tetragonal ordered Sn0.25Si0.75 (#115) by SevenNet-l3i5 (machine-learned potential) → cell volume V (4 atoms) 95.84 Å³
hexagonal YIr2B (#180) by DFT (r2SCAN) → volume of the unit cell (Z = 3) 188.2 Å³
θ-Al2Cu (I4/mcm) by MACE-MPA-0 (machine-learned potential) → conventional cell volume 179.0 Å³, number of formula units Z 4, volume per atom 14.92 Å³
MgCd3Te4 (Cm) by DFT (LDA) → unit cell volume 535.6 Å³, number of atoms in the cell 16
tetragonal SrRh2GeAs (#107) by DFT (PBEsol) → cell volume 185.6 Å³, number of atoms in the cell 10, volume per atom 18.56 Å³
rhombohedral Ga2AlInO6 (#146) by SevenNet-l3i5 (machine-learned potential) → unit cell volume (hexagonal axes) 312.1 Å³, number of atoms in the cell 30, volume per atom 10.40 Å³
Cu4In4Se7S (Imm2) by DFT (PBEsol) → volume of the conventional unit cell 757.9 Å³, number of formula units Z 2
monoclinic BaBe2(PO4)2 (#15) by DFT (r2SCAN) → unit cell volume 1270 Å³, number of atoms in the cell 104